MnAu8In2 in Immm was studied in r2SCAN + spin-orbit coupling, where its magnetocrystalline anisotropy field μ₀H_A equals 1.8 T, its magnetic hardness parameter κ equals 1.87, its theoretical maximum energy product equals 13 kJ/m³ and its μ₀M_spin equals 0.25 T.